Simulation summary

optB86b-vdW predicts that YGeTe (#129) has a volume of the conventional unit cell of 149.6 Å³ and a number of atoms in the cell of 6.
r2SCAN gives Y4Mg3Al (R-3m) a unit-cell volume (hexagonal axes) of 634.3 Å³, a number of formula units Z of 3 and a volume per atom of 26.43 Å³.
PBEsol predicts that In3Te2 (#12) has a unit cell volume of 296.9 Å³ and a number of atoms in the cell of 10.
r2SCAN gives ZnCuRbS2 (#87) a unit cell volume (40 atoms) of 910.8 Å³.
PBE+D4 predicts that K2S3 (potassium trisulfide) (#36) has a cell volume V of 535.9 Å³ and a number of atoms in the cell of 20.
PBE gives HfSiO4 (hafnium silicate) (#216) a unit cell volume of 560.4 Å³ and a number of formula units Z of 4.
r2SCAN predicts that HgSrNa2As2 (#26) has a unit-cell volume (Z = 2) of 300.6 Å³ and a volume per atom of 25.05 Å³.
rVV10 gives GaAl5In2Te4S4 (#8) a unit cell volume of 892.5 Å³ and a number of formula units Z of 2.